Computed values

crystal	symmetry	system	method	result
Bi2O2(TeO3)	Aem2	-	r2SCAN+rVV10	isochoric heat capacity (50 K) 52.8 J/(mol K); isochoric heat capacity (100 K) 96.0 J/(mol K); isochoric heat capacity (200 K) 141.6 J/(mol K); isochoric heat capacity (298 K) 164.8 J/(mol K); isochoric heat capacity (600 K) 188.8 J/(mol K); isochoric heat capacity (1000 K) 195.2 J/(mol K)
Fe2 O9 Sc1 Sr3	P3̄m1	-	r2SCAN+U	energy above hull 25 meV/atom; states at Fermi level 0.16 per eV per atom; unenhanced Sommerfeld coefficient 5.7 mJ/(mol K²); density 5.26 g/cm³
B2 C1 Ce1	R3̄m	-	DFT (r2SCAN)	isochoric heat capacity (50 K) 9.2 J/(mol K); isochoric heat capacity (100 K) 24.4 J/(mol K); isochoric heat capacity (200 K) 49.6 J/(mol K); isochoric heat capacity (298 K) 65.6 J/(mol K); isochoric heat capacity (600 K) 86.4 J/(mol K); isochoric heat capacity (1000 K) 94.4 J/(mol K)
Ir2 Ta1 Ti1	P4/mmm	(110) face, 4.1 Å thick film	PBEsol+DMFT	electronic heat capacity coefficient γ 11.528 mJ/(mol K²)